Simulation summary

According to r2SCAN+rVV10, tetragonal SrLaSe$_2$ (P4/mmm, No. 123) has an absorption cross section per particle volume (C$_{abs}$/V) for a small sphere immersed in water, 400 to 700 nm of 10 μm²/μm³ and an absorption cross section per particle volume (C$_{abs}$/V) for a small sphere immersed in water, 700 to 1350 nm of 30 μm²/μm³.

At the PBEsol level, rhombohedral RhCoPt$_2$ (R-3m, No. 166) shows a longitudinal wave velocity of the polycrystalline aggregate of 5.073 km s⁻¹, a transverse elastic wave velocity in the polycrystal of 2.682 km s⁻¹ and an elastic-constant Debye temperature T$_D$ of 373.2 K.

At the r2SCAN level, MnCoRuSn (F-43m) shows an electronic DOS at the Fermi energy of 0.31 per eV per atom.

At the r2SCAN level, hexagonal La$_3$IrPt$_2$Zn$_3$ (P-62m, No. 189) shows an ε$_2$^inter(0.5 eV) of 90, an ε$_2$^inter(0.75 eV) of 54, an ε$_2$^inter(1 eV) of 43, an ε$_2$^inter(1.25 eV) of 33, an ε$_2$^inter(1.5 eV) of 23 and an ε$_2$^inter(2 eV) of 11.

At the r2SCAN+rVV10 level, tetragonal MgF$_2$(100) deposited on tetragonal AgGaTe$_2$(110) shows a W$_{sep}$ of 0.301 J m⁻², a closest atomic contact across the interface of 2.18 angstrom and an interface dipole of 0.321 eV.

According to r2SCAN, cubic GaZr$_4$S$_8$ (F-43m, No. 216) has a gallium electric field gradient (V$_{zz}$) of 0.00 ×10²¹ V/m², a zirconium electric field gradient (V$_{zz}$) of 1.46 ×10²¹ V/m², a quadrupole asymmetry parameter for zirconium of 0.00, a Zr quadrupolar coupling constant C$_Q$ (absolute value) of 6.21 MHz and a position of the highest-frequency peak in the zirconium NQR spectrum of 1.86 MHz.

According to r2SCAN, orthorhombic Rh$_5$GaB$_2$ (Immm, No. 71) has a rigidity modulus of 81.2 GPa, a modulus of elasticity of 219 GPa, a lateral contraction ratio ν of 0.35, a mass density of 10.3 g/cm³, a bulk modulus −V(∂P/∂V) of 234 GPa and a Ranganathan–Ostoja-Starzewski anisotropy index of 1.2.

According to r2SCAN+rVV10 with HSE06 band edges, W(110) on Nb$_2$O$_5$(110) has a Schottky barrier Φ$_n$ of 0.41 eV.

According to PBEsol+DMFT, TaPd (P4/nmm) (-2% uniaxial strain along [100]) has a largest paramagnetic-state d-shell local moment at long times of 0.011 μB, a largest instantaneous d-electron local moment of 0.819 μB and a quasiparticle mass renormalization of 1.008.

According to r2SCAN, monoclinic Nb$_4$Ni$_2$In$_5$ (P2/m, No. 10) has a number of electrons in occupied 4d states per Nb atom of 4.4, an occupied Nb 4d band centre relative to E$_F$ of -2.37 eV, a number of electrons in occupied 3d states per Ni atom of 8.8, an occupied Ni 3d band centre relative to E$_F$ of -2.45 eV, a number of electrons in occupied 5s states per In atom of 1.0 and an occupied In 5s band centre relative to E$_F$ of -6.49 eV.

At the r2SCAN+U level, triclinic CuNi$_2$Ti$_3$(PO$_4$)$_6$ (P1, No. 1) shows a rigidity modulus of 52.0 GPa, a modulus of elasticity of 139 GPa, a lateral contraction ratio ν of 0.33, a mass density of 3.46 g/cm³, a bulk modulus −V(∂P/∂V) of 138 GPa and a Ranganathan–Ostoja-Starzewski anisotropy index of 0.82.

At the r2SCAN level, orthorhombic Sc$_3$RhIn$_2$GaGe$_2$ (Amm2, No. 38) shows a partial DOS of Ge 4s states at E$_F$ per eV and Ge atom of 0.016 and a partial DOS of Ge 4p states at E$_F$ per eV and Ge atom of 0.066.

At the r2SCAN level, rhombohedral Hf$_3$Pd$_4$ (R-3, No. 148) shows a reflectance at 450 nm of 38 %, a reflectance at 550 nm of 43 %, a reflectance at 633 nm of 51 % and a reflectance at 650 nm of 52 %.

At the r2SCAN level, monoclinic Co$_2$Sn$_5$ (C2/c, No. 15) shows an average interband ε₂ between 800 and 2500 nm of 36.

At the r2SCAN+rVV10 level, monoclinic Rb$_2$VTeSe$_2$ (C2/m, No. 12) shows a formation energy of -1.12 eV/atom.

At the r2SCAN+rVV10 level, the (110) surface of Mg2SnSiP4 (I-4) shows a surface energy per unit area of 0.96 J m⁻².